When orthorhombic MgP₂ (Pna2₁) is calculated with DFT-r2SCAN, the phonon contribution to the entropy (T = 50 K) is 5.1 J/(mol K), the phonon contribution to the entropy (T = 100 K) is 18.9 J/(mol K), the phonon contribution to the entropy (T = 200 K) is 48.0 J/(mol K), the phonon contribution to the entropy (T = 298 K) is 71.4 J/(mol K), the phonon contribution to the entropy (T = 600 K) is 119.4 J/(mol K) and the phonon contribution to the entropy (T = 1000 K) is 156.6 J/(mol K).

When tetragonal SrZn₂WN₄ (I-42m) is calculated with DFT-r2SCAN, the phonon contribution to the entropy (T = 50 K) is 16.0 J/(mol K), the phonon contribution to the entropy (T = 100 K) is 54.4 J/(mol K), the phonon contribution to the entropy (T = 200 K) is 126.4 J/(mol K), the phonon contribution to the entropy (T = 298 K) is 184.0 J/(mol K), the phonon contribution to the entropy (T = 600 K) is 304.0 J/(mol K) and the phonon contribution to the entropy (T = 1000 K) is 401.6 J/(mol K).

When wadsleyite (magnesium orthosilicate) (Mg2SiO4) is calculated with DFT-r2SCAN, the phonon contribution to the entropy (T = 50 K) is 1.4 J/(mol K), the phonon contribution to the entropy (T = 100 K) is 9.8 J/(mol K), the phonon contribution to the entropy (T = 200 K) is 46.2 J/(mol K), the phonon contribution to the entropy (T = 298 K) is 85.4 J/(mol K), the phonon contribution to the entropy (T = 600 K) is 181.3 J/(mol K) and the phonon contribution to the entropy (T = 1000 K) is 263.9 J/(mol K). As measured, it has a standard entropy of 87.3 J/(mol K) (wadsleyite, 298 K).

When monoclinic NaFe(SeO₄)₂ (C2/m) is calculated with r²SCAN+U, the phonon contribution to the entropy (T = 50 K) is 22 J/(mol K), the phonon contribution to the entropy (T = 100 K) is 71 J/(mol K), the phonon contribution to the entropy (T = 200 K) is 169 J/(mol K), the phonon contribution to the entropy (T = 298 K) is 250 J/(mol K), the phonon contribution to the entropy (T = 600 K) is 424 J/(mol K) and the phonon contribution to the entropy (T = 1000 K) is 566 J/(mol K).

We ran r²SCAN+U on MnZrF6 (R-3) and found that its phonon contribution to the entropy (T = 50 K) is 24.0 J/(mol K), its phonon contribution to the entropy (T = 100 K) is 74.4 J/(mol K), its phonon contribution to the entropy (T = 200 K) is 160.0 J/(mol K), its phonon contribution to the entropy (T = 298 K) is 224.0 J/(mol K), its phonon contribution to the entropy (T = 600 K) is 352.0 J/(mol K) and its phonon contribution to the entropy (T = 1000 K) is 451.2 J/(mol K).

When V3O7 (Pmmn) is calculated with r²SCAN+U+rVV10, the phonon contribution to the entropy (T = 50 K) is 9 J/(mol K), the phonon contribution to the entropy (T = 100 K) is 38 J/(mol K), the phonon contribution to the entropy (T = 200 K) is 108 J/(mol K), the phonon contribution to the entropy (T = 298 K) is 171 J/(mol K), the phonon contribution to the entropy (T = 600 K) is 312 J/(mol K) and the phonon contribution to the entropy (T = 1000 K) is 431 J/(mol K).

When monoclinic MgMn₂S₄ (P2/m) is calculated with DFT-r2SCAN, the phonon contribution to the entropy (T = 50 K) is 18.9 J/(mol K), the phonon contribution to the entropy (T = 100 K) is 59.5 J/(mol K), the phonon contribution to the entropy (T = 200 K) is 138.6 J/(mol K), the phonon contribution to the entropy (T = 298 K) is 198.1 J/(mol K), the phonon contribution to the entropy (T = 600 K) is 312.9 J/(mol K) and the phonon contribution to the entropy (T = 1000 K) is 401.1 J/(mol K).

When monoclinic K₂ZnBr₄ (potassium tetrabromozincate) (P2₁) is calculated with r²SCAN+rVV10, the phonon contribution to the entropy (T = 50 K) is 72.8 J/(mol K), the phonon contribution to the entropy (T = 100 K) is 156.8 J/(mol K), the phonon contribution to the entropy (T = 200 K) is 263.9 J/(mol K), the phonon contribution to the entropy (T = 298 K) is 331.1 J/(mol K), the phonon contribution to the entropy (T = 600 K) is 451.5 J/(mol K) and the phonon contribution to the entropy (T = 1000 K) is 540.4 J/(mol K).

We ran r²SCAN+U on monoclinic U₂(C₂O₄)F₆·2H₂O (C2/c) and found that its phonon contribution to the entropy (T = 50 K) is 28 J/(mol K), its phonon contribution to the entropy (T = 100 K) is 98 J/(mol K), its phonon contribution to the entropy (T = 200 K) is 246 J/(mol K), its phonon contribution to the entropy (T = 298 K) is 366 J/(mol K), its phonon contribution to the entropy (T = 600 K) is 624 J/(mol K) and its phonon contribution to the entropy (T = 1000 K) is 842 J/(mol K).

When triclinic YPSe₂S₂ (P-1) is calculated with r²SCAN+rVV10, the phonon contribution to the entropy (T = 50 K) is 25.2 J/(mol K), the phonon contribution to the entropy (T = 100 K) is 67.8 J/(mol K), the phonon contribution to the entropy (T = 200 K) is 138.6 J/(mol K), the phonon contribution to the entropy (T = 298 K) is 189.0 J/(mol K), the phonon contribution to the entropy (T = 600 K) is 286.8 J/(mol K) and the phonon contribution to the entropy (T = 1000 K) is 361.8 J/(mol K).

When orthorhombic RbMnO₄ (rubidium permanganate) (Pnma) is calculated with DFT-r2SCAN, the phonon contribution to the entropy (T = 50 K) is 35.4 J/(mol K), the phonon contribution to the entropy (T = 100 K) is 76.8 J/(mol K), the phonon contribution to the entropy (T = 200 K) is 133.8 J/(mol K), the phonon contribution to the entropy (T = 298 K) is 175.2 J/(mol K), the phonon contribution to the entropy (T = 600 K) is 261.6 J/(mol K) and the phonon contribution to the entropy (T = 1000 K) is 332.4 J/(mol K).

When rhombohedral RbV(SO₄)₂ (R-3) is calculated with r²SCAN+U, the phonon contribution to the entropy (T = 50 K) is 25 J/(mol K), the phonon contribution to the entropy (T = 100 K) is 72 J/(mol K), the phonon contribution to the entropy (T = 200 K) is 157 J/(mol K), the phonon contribution to the entropy (T = 298 K) is 227 J/(mol K), the phonon contribution to the entropy (T = 600 K) is 386 J/(mol K) and the phonon contribution to the entropy (T = 1000 K) is 526 J/(mol K).

We ran r²SCAN+rVV10 on rhombohedral ordered SrSe₀.₇₅S₀.₂₅ (R-3m) and found that its phonon contribution to the entropy (T = 50 K) is 8.8 J/(mol K), its phonon contribution to the entropy (T = 100 K) is 28.6 J/(mol K), its phonon contribution to the entropy (T = 200 K) is 58.0 J/(mol K), its phonon contribution to the entropy (T = 298 K) is 76.8 J/(mol K), its phonon contribution to the entropy (T = 600 K) is 111.0 J/(mol K) and its phonon contribution to the entropy (T = 1000 K) is 136.4 J/(mol K).

We ran DFT-r2SCAN on Li5GaS4 (P21/m) and found that its phonon contribution to the entropy (T = 50 K) is 16 J/(mol K), its phonon contribution to the entropy (T = 100 K) is 63 J/(mol K), its phonon contribution to the entropy (T = 200 K) is 165 J/(mol K), its phonon contribution to the entropy (T = 298 K) is 246 J/(mol K), its phonon contribution to the entropy (T = 600 K) is 407 J/(mol K) and its phonon contribution to the entropy (T = 1000 K) is 532 J/(mol K).

We ran DFT-r2SCAN on hexagonal BaGe₃ (P6₃/mmc) and found that its phonon contribution to the entropy (T = 50 K) is 30.0 J/(mol K), its phonon contribution to the entropy (T = 100 K) is 75.6 J/(mol K), its phonon contribution to the entropy (T = 200 K) is 136.4 J/(mol K), its phonon contribution to the entropy (T = 298 K) is 174.8 J/(mol K), its phonon contribution to the entropy (T = 600 K) is 243.2 J/(mol K) and its phonon contribution to the entropy (T = 1000 K) is 294.0 J/(mol K).

When CsSnS3 (P-1) is calculated with r²SCAN+rVV10, the phonon contribution to the entropy (T = 50 K) is 34.5 J/(mol K), the phonon contribution to the entropy (T = 100 K) is 78.0 J/(mol K), the phonon contribution to the entropy (T = 200 K) is 142.0 J/(mol K), the phonon contribution to the entropy (T = 298 K) is 186.0 J/(mol K), the phonon contribution to the entropy (T = 600 K) is 269.5 J/(mol K) and the phonon contribution to the entropy (T = 1000 K) is 332.5 J/(mol K).

We ran DFT-r2SCAN on monoclinic CaY₂Si₂S₈ (Cc) and found that its phonon contribution to the entropy (T = 50 K) is 36 J/(mol K), its phonon contribution to the entropy (T = 100 K) is 117 J/(mol K), its phonon contribution to the entropy (T = 200 K) is 260 J/(mol K), its phonon contribution to the entropy (T = 298 K) is 365 J/(mol K), its phonon contribution to the entropy (T = 600 K) is 575 J/(mol K) and its phonon contribution to the entropy (T = 1000 K) is 737 J/(mol K).

When orthorhombic Sr₄GaRuO₈ (Cmmm) is calculated with DFT-r2SCAN, the phonon contribution to the entropy (T = 50 K) is 21 J/(mol K), the phonon contribution to the entropy (T = 100 K) is 87 J/(mol K), the phonon contribution to the entropy (T = 200 K) is 220 J/(mol K), the phonon contribution to the entropy (T = 298 K) is 326 J/(mol K), the phonon contribution to the entropy (T = 600 K) is 545 J/(mol K) and the phonon contribution to the entropy (T = 1000 K) is 718 J/(mol K).

We ran DFT-r2SCAN on tetragonal Nb₂Co₂AlSb (I-42d) and found that its phonon contribution to the entropy (T = 50 K) is 7.8 J/(mol K), its phonon contribution to the entropy (T = 100 K) is 37.8 J/(mol K), its phonon contribution to the entropy (T = 200 K) is 105.6 J/(mol K), its phonon contribution to the entropy (T = 298 K) is 157.2 J/(mol K), its phonon contribution to the entropy (T = 600 K) is 255.6 J/(mol K) and its phonon contribution to the entropy (T = 1000 K) is 331.2 J/(mol K).

We ran DFT-r2SCAN on cubic MgInCr₄Se₈ (F-43m) and found that its phonon contribution to the entropy (T = 50 K) is 48 J/(mol K), its phonon contribution to the entropy (T = 100 K) is 155 J/(mol K), its phonon contribution to the entropy (T = 200 K) is 340 J/(mol K), its phonon contribution to the entropy (T = 298 K) is 466 J/(mol K), its phonon contribution to the entropy (T = 600 K) is 703 J/(mol K) and its phonon contribution to the entropy (T = 1000 K) is 879 J/(mol K).

We ran DFT-r2SCAN on wurtzite Ge₀.₅Si₀.₅ (P6₃mc) and found that its phonon contribution to the entropy (T = 50 K) is 1.8 J/(mol K), its phonon contribution to the entropy (T = 100 K) is 6.8 J/(mol K), its phonon contribution to the entropy (T = 200 K) is 16.7 J/(mol K), its phonon contribution to the entropy (T = 298 K) is 24.7 J/(mol K), its phonon contribution to the entropy (T = 600 K) is 40.7 J/(mol K) and its phonon contribution to the entropy (T = 1000 K) is 53.1 J/(mol K).

When beta-Y₅Mg₂₄ is calculated with DFT-r2SCAN, the phonon contribution to the entropy (T = 50 K) is 78 J/(mol K), the phonon contribution to the entropy (T = 100 K) is 302 J/(mol K), the phonon contribution to the entropy (T = 200 K) is 687 J/(mol K), the phonon contribution to the entropy (T = 298 K) is 948 J/(mol K), the phonon contribution to the entropy (T = 600 K) is 1438 J/(mol K) and the phonon contribution to the entropy (T = 1000 K) is 1804 J/(mol K).

When La(CN2)Cl (P21/m) is calculated with DFT-r2SCAN, the phonon contribution to the entropy (T = 50 K) is 9.0 J/(mol K), the phonon contribution to the entropy (T = 100 K) is 33.0 J/(mol K), the phonon contribution to the entropy (T = 200 K) is 78.5 J/(mol K), the phonon contribution to the entropy (T = 298 K) is 113.0 J/(mol K), the phonon contribution to the entropy (T = 600 K) is 183.5 J/(mol K) and the phonon contribution to the entropy (T = 1000 K) is 241.0 J/(mol K).

When monoclinic Cu₂Ga₂TeS₃ (C2) is calculated with DFT-r2SCAN, the phonon contribution to the entropy (T = 50 K) is 30.4 J/(mol K), the phonon contribution to the entropy (T = 100 K) is 89.6 J/(mol K), the phonon contribution to the entropy (T = 200 K) is 188.8 J/(mol K), the phonon contribution to the entropy (T = 298 K) is 258.4 J/(mol K), the phonon contribution to the entropy (T = 600 K) is 392.0 J/(mol K) and the phonon contribution to the entropy (T = 1000 K) is 492.8 J/(mol K).

We ran r²SCAN+rVV10 on wurtzite copper iodide (CuI) and found that its phonon contribution to the entropy (T = 50 K) is 17.4 J/(mol K), its phonon contribution to the entropy (T = 100 K) is 40.4 J/(mol K), its phonon contribution to the entropy (T = 200 K) is 71.2 J/(mol K), its phonon contribution to the entropy (T = 298 K) is 90.4 J/(mol K), its phonon contribution to the entropy (T = 600 K) is 124.8 J/(mol K) and its phonon contribution to the entropy (T = 1000 K) is 150.2 J/(mol K). As measured, CuI (marshite, F-43m) has a standard entropy of 96.6 J/(mol K) (298 K).

When orthorhombic Cu₂SiSe₃ (Cmc2₁) is calculated with DFT-r2SCAN, the phonon contribution to the entropy (T = 50 K) is 27.0 J/(mol K), the phonon contribution to the entropy (T = 100 K) is 76.8 J/(mol K), the phonon contribution to the entropy (T = 200 K) is 154.2 J/(mol K), the phonon contribution to the entropy (T = 298 K) is 207.6 J/(mol K), the phonon contribution to the entropy (T = 600 K) is 307.8 J/(mol K) and the phonon contribution to the entropy (T = 1000 K) is 383.4 J/(mol K).

We ran r²SCAN+rVV10 on rhombohedral Ba₂PtSe (R-3m) and found that its phonon contribution to the entropy (T = 50 K) is 42.8 J/(mol K), its phonon contribution to the entropy (T = 100 K) is 96.4 J/(mol K), its phonon contribution to the entropy (T = 200 K) is 160.8 J/(mol K), its phonon contribution to the entropy (T = 298 K) is 199.6 J/(mol K), its phonon contribution to the entropy (T = 600 K) is 268.8 J/(mol K) and its phonon contribution to the entropy (T = 1000 K) is 319.6 J/(mol K).

When monoclinic Li₂TeO₃ (lithium tellurite) (C2/c) is calculated with r²SCAN+rVV10, the phonon contribution to the entropy (T = 50 K) is 9.6 J/(mol K), the phonon contribution to the entropy (T = 100 K) is 30.0 J/(mol K), the phonon contribution to the entropy (T = 200 K) is 74.4 J/(mol K), the phonon contribution to the entropy (T = 298 K) is 113.4 J/(mol K), the phonon contribution to the entropy (T = 600 K) is 201.0 J/(mol K) and the phonon contribution to the entropy (T = 1000 K) is 273.6 J/(mol K).

We ran r²SCAN+rVV10 on orthorhombic Rb₂CoS₂ (Ibam) and found that its phonon contribution to the entropy (T = 50 K) is 31.5 J/(mol K), its phonon contribution to the entropy (T = 100 K) is 80.0 J/(mol K), its phonon contribution to the entropy (T = 200 K) is 149.5 J/(mol K), its phonon contribution to the entropy (T = 298 K) is 195.5 J/(mol K), its phonon contribution to the entropy (T = 600 K) is 280.0 J/(mol K) and its phonon contribution to the entropy (T = 1000 K) is 343.0 J/(mol K).

When triclinic YZr₅O₁₂ (P1) is calculated with DFT-r2SCAN, the phonon contribution to the entropy (T = 50 K) is 16 J/(mol K), the phonon contribution to the entropy (T = 100 K) is 72 J/(mol K), the phonon contribution to the entropy (T = 200 K) is 209 J/(mol K), the phonon contribution to the entropy (T = 298 K) is 333 J/(mol K), the phonon contribution to the entropy (T = 600 K) is 603 J/(mol K) and the phonon contribution to the entropy (T = 1000 K) is 823 J/(mol K).

When LaZn2 (Imma) is calculated with DFT-r2SCAN, the phonon contribution to the entropy (T = 50 K) is 20.1 J/(mol K), the phonon contribution to the entropy (T = 100 K) is 54.3 J/(mol K), the phonon contribution to the entropy (T = 200 K) is 100.5 J/(mol K), the phonon contribution to the entropy (T = 298 K) is 129.3 J/(mol K), the phonon contribution to the entropy (T = 600 K) is 180.9 J/(mol K) and the phonon contribution to the entropy (T = 1000 K) is 219.0 J/(mol K).

When orthorhombic Hf₃BN₂ (Immm) is calculated with DFT-r2SCAN, the phonon contribution to the entropy (T = 50 K) is 9.0 J/(mol K), the phonon contribution to the entropy (T = 100 K) is 36.0 J/(mol K), the phonon contribution to the entropy (T = 200 K) is 87.6 J/(mol K), the phonon contribution to the entropy (T = 298 K) is 129.6 J/(mol K), the phonon contribution to the entropy (T = 600 K) is 220.2 J/(mol K) and the phonon contribution to the entropy (T = 1000 K) is 293.4 J/(mol K).